Calculated properties

Calculations on Hf4PtCo (P4/mmm) with PBEsol yield a unit-cell volume of 107.9 Å³, a number of atoms in the cell of 6 and a volume per atom of 17.99 Å³.
With MACE-MPA-0 (machine-learned potential), we obtain for Rh2O3(III)-type In2O3 a unit-cell volume of 520.4 Å³ and a number of formula units Z of 8.
With vdW-DF2, we obtain for Zn4Se3O (Cm) a unit-cell volume of 362.5 Å³ and a number of atoms in the cell of 16.
With r2SCAN+rVV10, we obtain for BaMgI4 (P4/nbm, tetragonal) a unit-cell volume of 510.8 Å³ and a number of formula units Z of 2.
With r2SCAN+U+rVV10, we obtain for CuMn3Br8 (C2/m, monoclinic) a unit-cell volume (Z = 2) of 630.0 Å³ and a volume per atom of 26.25 Å³.
Calculations on KLiWO4 (I-4, tetragonal) with vdW-DF3-opt2 yield a unit-cell volume of 233.7 Å³ and a number of atoms in the cell of 14.
Calculations on WMoRuNi (P-1, triclinic) with r2SCAN+rVV10 yield a unit-cell volume (Z = 1) of 54.77 Å³ and a volume per atom of 13.69 Å³.
Calculations on K6SO5 (P31m) with SevenNet-l3i5 (machine-learned potential) yield a unit-cell volume (Z = 1) of 248.8 Å³.
With PBE, we obtain for In2AlNAs2 (P3m1) a unit-cell volume of 135.5 Å³ and a number of formula units Z of 1.
With rMS-RPBEl, we obtain for As2O2Te (I4/mmm, tetragonal) a unit-cell volume of 158.2 Å³ and a number of atoms in the cell of 10.
With r²SCAN, we obtain for ferrobustamite (Ca5FeSi6O18) a unit-cell volume (Z = 1) of 384.6 Å³ and a volume per atom of 12.82 Å³.
With r²SCAN, we obtain for Pd5CdAs (P4/mmm) a unit-cell volume (7 atoms) of 113.0 Å³ and a volume per atom of 16.14 Å³.
Calculations on marcasite-type FeSe2 (Pnnm, orthorhombic) with r²SCAN (remark: doubtful) yield a unit-cell volume (Z = 2) of 98.65 Å³.
Calculations on KTlB2Cl8 (R-3, rhombohedral) with r2SCAN+rVV10 yield a unit-cell volume (hexagonal axes, Z = 3) of 900.7 Å³.
Calculations on Zn3S2Se (R3m) with Stillinger-Weber (force field) yield a unit-cell volume (hexagonal axes, 18 atoms) of 375.7 Å³.
With PBEsol, we obtain for In3Al5N8 (Cm, monoclinic) a unit-cell volume of 389.6 Å³, a number of formula units Z of 2 and a volume per atom of 12.18 Å³.
Calculations on K3NbO8 (I-42m, tetragonal) with PBE yield a unit-cell volume of 383.9 Å³ and a number of atoms in the cell of 24.
With PET-OMat-S (machine-learned potential), we obtain for BeZn3Se4 (Pm, monoclinic) a unit-cell volume of 175.8 Å³ and a number of atoms in the cell of 8.
With r²SCAN, we obtain for Ca2AsN3 (Cmc21) a unit-cell volume (24 atoms) of 361.4 Å³ and a volume per atom of 15.06 Å³.
Calculations on Ba3SeO6 (R-3) with HSE06 yield a unit-cell volume (hexagonal axes) of 471.0 Å³ and a number of formula units Z of 3.
With r²SCAN, we obtain for SrPtF6 (R-3) a unit-cell volume (hexagonal axes) of 375.8 Å³ and a number of atoms in the cell of 24.
Calculations on InAl4PAs4 (R3m, rhombohedral) with vdW-DF3-opt1 yield a unit-cell volume (hexagonal axes) of 705.4 Å³ and a number of atoms in the cell of 30.
With PET-OMAD-S (machine-learned potential), we obtain for Cd3AlB8 (P6/mmm, hexagonal) a unit-cell volume (12 atoms) of 125.5 Å³ and a volume per atom of 10.45 Å³.
Calculations on LiInS2 (R-3m, rhombohedral) with r2SCAN+rVV10 yield a unit-cell volume (hexagonal axes) of 222.3 Å³, a number of formula units Z of 3 and a volume per atom of 18.52 Å³.